[r2SCAN] Rh6WSc (P4/mmm): unscreened plasma energy of the conduction electrons = 5.42 eV, minimum principal-axis bare plasma energy ħω_p,min = 5.19 eV, lowest plasmon energy = 9.81 eV, plasmonic quality factor −ε1/ε2 at 633 nm = 0.09, fraction of incident sunlight absorbed by an opaque specimen = 34 %, visible light transmittance of a 10 nm film = 10 %
[r2SCAN] Ni6TaHf (P-6m2): unscreened plasma energy of the conduction electrons = 3.11 eV, minimum principal-axis bare plasma energy ħω_p,min = 2.57 eV, lowest plasmon energy = 10.71 eV, fraction of incident sunlight absorbed by an opaque specimen = 41 %, visible light transmittance of a 10 nm film = 12 %, bandwidth of hyperbolic dispersion = 0.11 eV
[r2SCAN] AlZn2SrGe (I4mm): unscreened plasma energy of the conduction electrons = 4.62 eV, minimum principal-axis bare plasma energy ħω_p,min = 3.16 eV, lowest plasmon energy = 12.93 eV, fraction of incident sunlight absorbed by an opaque specimen = 45 %, visible light transmittance of a 10 nm film = 22 %, bandwidth of hyperbolic dispersion = 0.07 eV
[r2SCAN] InNb4Ta3 (P4/mmm): unscreened plasma energy of the conduction electrons = 4.82 eV, minimum principal-axis bare plasma energy ħω_p,min = 4.70 eV, lowest plasmon energy = 20.40 eV, plasmonic quality factor −ε1/ε2 at 633 nm = 0.23, fraction of incident sunlight absorbed by an opaque specimen = 37 %, visible light transmittance of a 10 nm film = 23 %
[r2SCAN] InCuAu2 (I-4m2): unscreened plasma energy of the conduction electrons = 7.84 eV, minimum principal-axis bare plasma energy ħω_p,min = 7.23 eV, plasmonic quality factor −ε1/ε2 at 633 nm = 1.1, fraction of incident sunlight absorbed by an opaque specimen = 23 %, visible light transmittance of a 10 nm film = 29 %, bandwidth of hyperbolic dispersion = 0.00 eV
[r2SCAN] RuMgLa2Ca (P4/mmm): unscreened plasma energy of the conduction electrons = 2.91 eV, minimum principal-axis bare plasma energy ħω_p,min = 2.61 eV, lowest plasmon energy = 11.16 eV, plasmonic quality factor −ε1/ε2 at 633 nm = 0.53, fraction of incident sunlight absorbed by an opaque specimen = 40 %, visible light transmittance of a 10 nm film = 37 %
[r2SCAN] Nb (Fddd): unscreened plasma energy of the conduction electrons = 7.75 eV, minimum principal-axis bare plasma energy ħω_p,min = 7.10 eV, lowest plasmon energy = 12.31 eV, plasmonic quality factor −ε1/ε2 at 633 nm = 0.09, fraction of incident sunlight absorbed by an opaque specimen = 32 %, visible light transmittance of a 10 nm film = 14 % [experiment: Nb (Im-3m): plasma energy = 7.91 eV (from infrared Drude fit, optical)]
[r2SCAN] Ba2RhAu (Amm2): unscreened plasma energy of the conduction electrons = 1.75 eV, minimum principal-axis bare plasma energy ħω_p,min = 1.39 eV, lowest plasmon energy = 7.76 eV, fraction of incident sunlight absorbed by an opaque specimen = 49 %, visible light transmittance of a 10 nm film = 30 %, bandwidth of hyperbolic dispersion = 0.00 eV
[r2SCAN] Ga4Ru2Y3 (C2/m): unscreened plasma energy of the conduction electrons = 2.59 eV, minimum principal-axis bare plasma energy ħω_p,min = 1.92 eV, lowest plasmon energy = 14.59 eV, plasmonic quality factor −ε1/ε2 at 633 nm = 0.15, fraction of incident sunlight absorbed by an opaque specimen = 44 %, visible light transmittance of a 10 nm film = 27 %
[r2SCAN] PtNb7 (R-3m): unscreened plasma energy of the conduction electrons = 5.21 eV, minimum principal-axis bare plasma energy ħω_p,min = 5.09 eV, lowest plasmon energy = 11.60 eV, plasmonic quality factor −ε1/ε2 at 633 nm = 0.39, fraction of incident sunlight absorbed by an opaque specimen = 31 %, visible light transmittance of a 10 nm film = 16 %
[r2SCAN] Bi2Zr6Hf (P-62m): unscreened plasma energy of the conduction electrons = 1.57 eV, minimum principal-axis bare plasma energy ħω_p,min = 1.45 eV, lowest plasmon energy = 16.62 eV, plasmonic quality factor −ε1/ε2 at 633 nm = 0.10, fraction of incident sunlight absorbed by an opaque specimen = 43 %, visible light transmittance of a 10 nm film = 24 %
[r2SCAN] AuSc6As2Se3 (C2/m): unscreened plasma energy of the conduction electrons = 2.39 eV, minimum principal-axis bare plasma energy ħω_p,min = 1.70 eV, lowest plasmon energy = 16.53 eV, fraction of incident sunlight absorbed by an opaque specimen = 56 %, visible light transmittance of a 10 nm film = 51 %, bandwidth of hyperbolic dispersion = 0.00 eV
[r2SCAN] CrTiAs (P-62m): unscreened plasma energy of the conduction electrons = 2.00 eV, minimum principal-axis bare plasma energy ħω_p,min = 1.64 eV, lowest plasmon energy = 20.65 eV, fraction of incident sunlight absorbed by an opaque specimen = 46 %, visible light transmittance of a 10 nm film = 20 %, bandwidth of hyperbolic dispersion = 0.00 eV
[r2SCAN] SrZnGe (P-6m2): unscreened plasma energy of the conduction electrons = 2.71 eV, minimum principal-axis bare plasma energy ħω_p,min = 1.86 eV, lowest plasmon energy = 11.94 eV, fraction of incident sunlight absorbed by an opaque specimen = 58 %, visible light transmittance of a 10 nm film = 30 %, bandwidth of hyperbolic dispersion = 0.00 eV
[r2SCAN] MgSi (P21/m): unscreened plasma energy of the conduction electrons = 3.90 eV, minimum principal-axis bare plasma energy ħω_p,min = 3.56 eV, lowest plasmon energy = 15.05 eV, fraction of incident sunlight absorbed by an opaque specimen = 50 %, visible light transmittance of a 10 nm film = 26 %, bandwidth of hyperbolic dispersion = 0.02 eV
[r2SCAN] Au3Pt2Ca8 (Cmmm): unscreened plasma energy of the conduction electrons = 2.64 eV, lowest plasmon energy = 10.48 eV, plasmonic quality factor −ε1/ε2 at 633 nm = 1.1, fraction of incident sunlight absorbed by an opaque specimen = 36 %, visible light transmittance of a 10 nm film = 49 %, bandwidth of hyperbolic dispersion = 0.00 eV
[r2SCAN+rVV10] BaCaInN (Cmcm): unscreened plasma energy of the conduction electrons = 2.30 eV, minimum principal-axis bare plasma energy ħω_p,min = 0.40 eV, lowest plasmon energy = 4.72 eV, width of the transparency window above the plasmon = 0.00 eV, fraction of incident sunlight absorbed by an opaque specimen = 59 %, visible light transmittance of a 10 nm film = 32 %
[r2SCAN] Au5La4Ca (P4/mmm): unscreened plasma energy of the conduction electrons = 4.58 eV, minimum principal-axis bare plasma energy ħω_p,min = 3.78 eV, lowest plasmon energy = 11.65 eV, plasmonic quality factor −ε1/ε2 at 633 nm = 0.50, fraction of incident sunlight absorbed by an opaque specimen = 36 %, visible light transmittance of a 10 nm film = 40 %
[r2SCAN+rVV10] Sr6IrPt (Amm2): unscreened plasma energy of the conduction electrons = 2.46 eV, minimum principal-axis bare plasma energy ħω_p,min = 1.92 eV, lowest plasmon energy = 6.43 eV, plasmonic quality factor −ε1/ε2 at 633 nm = 0.33, fraction of incident sunlight absorbed by an opaque specimen = 47 %, visible light transmittance of a 10 nm film = 43 %
[r2SCAN] Sn2Zn2Ba (I4/mmm): unscreened plasma energy of the conduction electrons = 5.09 eV, minimum principal-axis bare plasma energy ħω_p,min = 2.38 eV, lowest plasmon energy = 11.19 eV, plasmonic quality factor −ε1/ε2 at 633 nm = 0.11, fraction of incident sunlight absorbed by an opaque specimen = 37 %, visible light transmittance of a 10 nm film = 22 %
[r2SCAN] Ir3La2Ge5 (Ibam): unscreened plasma energy of the conduction electrons = 2.44 eV, minimum principal-axis bare plasma energy ħω_p,min = 2.32 eV, lowest plasmon energy = 16.45 eV, fraction of incident sunlight absorbed by an opaque specimen = 50 %, visible light transmittance of a 10 nm film = 29 %, bandwidth of hyperbolic dispersion = 0.00 eV
[r2SCAN] Ga6Pt9Ca2 (P6/mmm): unscreened plasma energy of the conduction electrons = 6.01 eV, minimum principal-axis bare plasma energy ħω_p,min = 3.78 eV, lowest plasmon energy = 12.86 eV, plasmonic quality factor −ε1/ε2 at 633 nm = 0.47, fraction of incident sunlight absorbed by an opaque specimen = 35 %, visible light transmittance of a 10 nm film = 28 %
[r2SCAN] SnAg2Y (Pmmn): unscreened plasma energy of the conduction electrons = 3.67 eV, minimum principal-axis bare plasma energy ħω_p,min = 3.05 eV, lowest plasmon energy = 11.56 eV, plasmonic quality factor −ε1/ε2 at 633 nm = 0.09, fraction of incident sunlight absorbed by an opaque specimen = 44 %, visible light transmittance of a 10 nm film = 28 %
[r2SCAN] IrZn4 (I4/m): unscreened plasma energy of the conduction electrons = 5.16 eV, minimum principal-axis bare plasma energy ħω_p,min = 4.89 eV, lowest plasmon energy = 15.69 eV, fraction of incident sunlight absorbed by an opaque specimen = 43 %, visible light transmittance of a 10 nm film = 21 %, bandwidth of hyperbolic dispersion = 0.00 eV